Computed values

1. Y3CoAl3Ge2 (#189): DFT (r2SCAN) Fermi-level DOS projected onto Y 4d orbitals (per eV per Y atom) 0.40, Fermi-level DOS projected onto Co 3d orbitals (per eV per Co atom) 0.51, Fermi-level DOS projected onto Al 3p orbitals (per eV per Al atom) 0.13, Fermi-level DOS projected onto Ge 4s orbitals (per eV per Ge atom) 0.008, Fermi-level DOS projected onto Ge 4p orbitals (per eV per Ge atom) 0.074
2. CaRu2O5 (P42/mnm): DFT (r2SCAN) mass density 5.69 g/cm³, E_hull (compound itself excluded from the hull) 70 meV atom⁻¹, cohesive energy per atom 5.28 eV/atom
3. YHOSe (P21/m): DFT (PBEsol) lowest zone-center optical phonon frequency (negative if imaginary) 92.23 cm-1
4. Sr3Bi2O (#63): r2SCAN+rVV10 ε′(633 nm) 3.0, optical dielectric constant (imaginary part, 633 nm) 1.6
5. Ba5GaAl5 (#187): DFT (r2SCAN) plasma frequency 2.19 eV, r.m.s. Fermi speed 3.66 ×10⁵ m/s, resistivity–mean free path product (ρλ) 41.5 ×10⁻¹⁶ Ω m², lowest plasma frequency ω_p 2.08 eV, highest plasma frequency ω_p in any direction 2.24 eV, ρλ product along the best axis 40.3 ×10⁻¹⁶ Ω m²
6. Ba5Bi2O2 (#12): r2SCAN+rVV10 E above hull 89 meV atom⁻¹, cohesive energy per atom 4.32 eV/atom, mass density 6.13 g/cm³, SOC-corrected formation energy -1.878 eV/atom
7. Ba8IrIn2 (#12): DFT (r2SCAN) electric field gradient asymmetry η at the indium nucleus 0.72
8. Hg3STe2 (#36), (010) face, film thickness 3.8 Å: r2SCAN+D3(BJ) surface EA 4.08 eV
9. ordered MgTe0.5Se0.5 (#160), for T = 300 K: r2SCAN+rVV10 cubic-to-harmonic force ratio in percent at classical thermal displacements 22, percent 4-phonon contribution to τ⁻¹ of heat-carrying phonons 16, wave-like tunneling share of κ_L in percent 1
10. Mn5Co6Ge (#164): DFT (r2SCAN) bulk modulus B 208 GPa
11. NbOClBr2 (C2): DFT (PBEsol) directionally averaged hole effective mass (harmonic mean) 2.092 m0
12. VFeNi14 (#123): DFT (r2SCAN) formation energy from the elements -0.06 eV/atom